| crystal | symmetry | method | result |
|---|---|---|---|
| Al1 Ir1 Li1 V1 | F-43m, cubic | HISS | cell volume per atom 12.9 Å3/atom |
| Co16 Ni13 | I-43m, cubic | DFT-r2SCAN | E_f 0.07 eV/atom |